Calculated properties

Crystal; Space group; System; Functional; Remark; Result
Cs2LiGaP2; Ibam; -; r2SCAN+rVV10; The free layer's ionisation energy lies outside the usual range, so it may be wrong; "layer spacing in the crystal 8.17 Å; shortest contact between layers 4.01 Å"
La2Ni2AsP; P-6m2, hexagonal; -; MACE-MPA-0 (machine-learned potential); -; formation energy -1.13 eV per atom
Sr2AlSiP; P2_1/m, monoclinic; -; HSE06+SOC; -; "undoped Seebeck coefficient (600 K) 137 μV/K; undoped Seebeck coefficient (900 K) 88 μV/K"
Y3In3TiS8; R-3m, rhombohedral; electron carriers; HSE06+SOC; -; "Seebeck coefficient at 600 K (doping 1e+18 per cm³) 25 μV/K; Seebeck coefficient at 600 K (doping 1e+19 per cm³) -305 μV/K; Seebeck coefficient at 600 K (doping 1e+20 per cm³) -173 μV/K; Seebeck coefficient at 600 K (doping 1e+21 per cm³) -80 μV/K"
Sc3Zr; P-6m2; -; DFT (r2SCAN); -; "electrons per atom (filled shells, Sc 3d) 1.8; band centre from the Fermi level (filled shells, Sc 3d) -0.93 eV; electrons per atom (filled shells, Zr 4d) 3.2; band centre from the Fermi level (filled shells, Zr 4d) -1.16 eV"
YbCuBi; P6_3mc, hexagonal; -; DFT (r2SCAN); -; "rms displacement at 298 K (Yb, c) 0.098 Å; rms displacement at 298 K (Yb, perpendicular to c) 0.107 Å; rms displacement at 298 K (Cu, c) 0.188 Å; rms displacement at 298 K (Cu, perpendicular to c) 0.107 Å; rms displacement at 298 K (Bi, c) 0.098 Å; rms displacement at 298 K (Bi, perpendicular to c) 0.087 Å"
NiPd2ZnAl2; Pmc2_1, orthorhombic; -; DFT (r2SCAN); -; formation energy -0.70 eV per atom
ZnWSe4; P2/c, monoclinic; -; AK13; -; theoretical band gap 0.00 eV
NbMo3; Immm; -; DFT (r2SCAN); -; "lattice constant a 3.182 Å; lattice constant b 4.497 Å; lattice constant c 9.031 Å; density 9.786 g/cm³; mean distance to the nearest neighbour 2.743 Å; mean distance from Nb to its 8 nearest neighbours 2.769 Å"
MnUF6·3H2O; C2/c, monoclinic; -; r2SCAN+U; -; "bulk over shear modulus 2.12; longitudinal sound speed 4.34 km/s; transverse sound speed 2.34 km/s; mean sound speed 2.61 km/s; Debye temperature 359 K; minimum lattice thermal conductivity 1.1 W/(m K)"
Ca2Cu2SiGe; P-6m2; -; hybrid DFT (HSE06); doubtful: it relaxed to a cell whose proportions differ from the given one's by over 8%; lowest optical phonon at the zone centre (negative if imaginary) 76.61 cm⁻¹
Fr2K6Te3Se; Fmm2, orthorhombic; in the unit cell of Fr2Rb6Te3Se; DFT (r2SCAN); -; "mean distance to the nearest neighbour 3.509 Å; mean distance from the K site to its 10 nearest neighbours 4.066 Å"
Hf2C; Fd-3m; -; DFT (r2SCAN); -; "density 12.41 g/cm³; energy above competing phases 8 meV/atom; cohesive energy 7.55 eV/atom; states at Fermi level 0.32 per eV per atom"
Al3NAs2; P3m1, trigonal; -; DFT (r2SCAN); without LO-TO splitting; highest zone-center phonon frequency 682 cm⁻¹
film of B3 AlSb(110) on cubic InP(110); -; -; r2SCAN+rVV10; -; "work of separation 1.70 J/m²; shortest distance across 2.35 Å; interface dipole -0.0309 eV"
Y2HfO5; Cmcm, orthorhombic; -; hybrid DFT (HSE06); -; net magnetic moment 0.00 μB per atom
Ba8CaB6N12; Pm-3m, cubic; -; r2SCAN shifted to the HSE06 gap; -; "onset of direct absorption at 10 per μm 3.98 eV; direct absorption at 589 nm 0.00 per μm; efficiency of an ideal solar cell 0.5 μm thick by direct absorption 0.5 %"
In2Ti2O7; C2/m, monoclinic; -; DFT (r2SCAN); -; bulk modulus 142 GPa
AlxGa1−xN (x = 0.75)/AlxGa1−xN (x = 0.875) heterojunction, pseudomorphic on AlN(10−10); -; -; HSE06+SOC; this method failed a lab check: barrier for holes; hole barrier from the first layer into the second 0.120 eV
Sc4NiGe8; Pmm2, orthorhombic; -; DFT (r2SCAN); -; "electrons per atom (filled shells, Ge 4p) 2.9; band centre from the Fermi level (filled shells, Ge 4p) -3.35 eV"
C7H5ClN2O; P2_1/c, monoclinic; -; hybrid DFT (HSE06); -; theoretical band gap 4.17 eV
BaY2Pt9; R-3m, rhombohedral; -; DFT (r2SCAN); -; "absorption of a small sphere in water (400 to 700 nm) 14 μm²/μm³; absorption of a small sphere in water (700 to 1350 nm) 4.4 μm²/μm³"
TaNi9Sn2; P4/mmm, tetragonal; -; DFT (r2SCAN); -; "permittivity at 633 nm (ε1) -6.2; permittivity at 633 nm (ε2) 25"
Mn3Cr2V(PO4)6; P1, triclinic; -; hybrid DFT (HSE06); -; "sizes of the largest moments within atomic spheres (Mn) 4.10 μB; sizes of the largest moments within atomic spheres (Cr) 2.53 μB; sizes of the largest moments within atomic spheres (V) 0.80 μB"